{"compound": "Cs2NaNbOBr5", "space_group": "I4mm, #107", "method": "PBEsol", "cell volume per atom [Å3/atom]": 30}
{"compound": "Zr4CS5", "space_group": "C2/m, #12", "method": "r²SCAN", "Bader volume averaged over Zr sites [Å3]": 12.5, "Bader volume averaged over C sites [Å3]": 16.4, "Bader volume averaged over S sites [Å3]": 25.7}
{"compound": "CoThBr", "space_group": "P-3m1", "method": "HSE06", "size of the largest magnetic moment inside any cobalt atomic sphere [μB]": 1.39}
{"compound": "C7H6ClNO", "space_group": "P21/c", "method": "r2SCAN+rVV10", "energy above the convex hull [meV/atom]": 399, "atomisation energy per atom [eV per atom]": 4.87, "density [g/cc]": 1.58}